We ran r2SCAN+rVV10+SOC on CaPdAg (Imma) (with the lattice vectors of CaPdCu) and found that its density of electronic states g(E) within roughly 0.2 eV on either side of the Fermi level is 0.274 states/eV per atom.

We ran HSE06 + spin-orbit coupling on electrons in Sr5Si3 (I4/mcm) and found that its thermopower at 600 K for a doping level of 1e+18 cm⁻³ is 23 μV/K, its thermopower at 600 K for a doping level of 1e+19 cm⁻³ is 22 μV/K, its thermopower at 600 K for a doping level of 1e+20 cm⁻³ is 1 μV/K and its thermopower at 600 K for a doping level of 1e+21 cm⁻³ is -49 μV/K.